According to PET-OMAD-S (machine-learned potential), monoclinic ordered Ba2IrAl0.5Ga0.5 (Pm) has a mixing energy relative to Ba2IrAl and Ba2IrGa in the R3m structure of -0.655 meV/atom.